First-principles data

Crystal, Symmetry, Method, Result
Ta3W2Ru, #65, PET-OMat-S (machine-learned potential), volume of the conventional unit cell 400.7 Å³; number of formula units Z 4; volume per atom 16.70 Å³
AlCr3N4, #221, r²SCAN, cell volume 70.40 Å³; number of atoms in the cell 8
AlGa3N4, Pm, GGA-PBEsol, unit cell volume 89.09 Å³; number of formula units Z 1
SrSn3Se4, Cmmm, r2SCAN+rVV10, unit cell volume (16 atoms) 447.8 Å³
ordered W0.5Mo0.5SSe, #156, rev-vdW-DF2, volume of the conventional unit cell 114.9 Å³; number of atoms in the cell 6
Pd3Si4, C2/m, SevenNet-0 (machine-learned potential), volume of the unit cell (Z = 2) 226.6 Å³
Sc2MgGa2, #127, r²SCAN, cell volume 198.8 Å³; number of atoms in the cell 10
Dy6ReO12, #14, GGA-PBEsol, cell volume V 1017 Å³; number of formula units Z 4
ordered W0.5Mo0.5Co3, #123, EAM (force field), volume of the unit cell 98.08 Å³; number of atoms in the cell 8
CaSnWO6, #149, DFT-LDA, unit cell volume 116.2 Å³; number of formula units Z 1
As4SO7, #2, r2SCAN+D3(BJ), volume of the unit cell 388.3 Å³; number of atoms in the cell 24
BaNiCu2, R-3m, PET-OMat-S (machine-learned potential), "conventional cell volume (hexagonal axes, Z = 3) 253.2 Å³; volume per atom 21.10 Å³"
Hg2SbI2, #2, rVV10, conventional cell volume 364.1 Å³; number of atoms in the cell 10
RbCu3O2, P-3m1, r²SCAN, conventional cell volume 116.6 Å³; number of atoms in the cell 6
ZnMo3S4, #1, r2SCAN+rVV10, volume of the conventional unit cell 279.7 Å³; number of atoms in the cell 16
Fe2ZrO4, #227, GGA-PBE, volume of the unit cell 673.3 Å³; number of atoms in the cell 56
lutetium orthotantalate (LuTaO4), #88, HSE, unit cell volume 287.9 Å³; number of formula units Z 4
ZnCd5S2SeTe3, #8, PET-OMat-S (machine-learned potential), volume of the conventional unit cell (24 atoms) 732.5 Å³; volume per atom 30.52 Å³
Ni6Au2SnPb11, Pm, MACE-MPA-0 (machine-learned potential), unit-cell volume 464.8 Å³; number of formula units Z 1
Hg(NO3)2, #137, r2SCAN+D4, unit cell volume (18 atoms) 263.3 Å³
cubic BaMoO3, -, HSE, conventional cell volume 64.75 Å³; number of formula units Z 1
PbHfS3, #161, PET-OMat-S (machine-learned potential), unit cell volume (hexagonal axes) 729.5 Å³; number of formula units Z 6; volume per atom 24.32 Å³
ordered MnSe0.5Te0.5, #99, rev-vdW-DF2, unit-cell volume 80.26 Å³; number of atoms in the cell 4
CsAgPdO2, #12, mBEEF, cell volume (20 atoms) 376.2 Å³; volume per atom 18.81 Å³